[DFT-r2SCAN] 4H-ZnS: average linear thermal expansion coefficient at 100 K = 2.4 ppm/°C, average linear thermal expansion coefficient at 200 K = 6.0 ppm/°C, average linear thermal expansion coefficient at room temperature = 7.2 ppm/°C, average linear thermal expansion coefficient at 400 K = 7.8 ppm/°C, average linear thermal expansion coefficient at 500 K = 8.0 ppm/°C, average linear thermal expansion coefficient at 700 K = 8.3 ppm/°C; vs expt.: ZnS (phase not stated): linear thermal expansion coefficient = 6.7 10⁻⁶/K
[DFT-r2SCAN] beta-Ba2TiO4: average linear thermal expansion coefficient at 100 K = 8.2 ppm/°C, average linear thermal expansion coefficient at 200 K = 10.5 ppm/°C, average linear thermal expansion coefficient at room temperature = 11.4 ppm/°C, average linear thermal expansion coefficient at 400 K = 11.9 ppm/°C, average linear thermal expansion coefficient at 500 K = 12.1 ppm/°C, average linear thermal expansion coefficient at 700 K = 12.4 ppm/°C
[DFT-r2SCAN] bixbyite Y2O3: average linear thermal expansion coefficient at 1000 K = 8.1 ppm/°C, average linear thermal expansion coefficient at 1300 K = 8.1 ppm/°C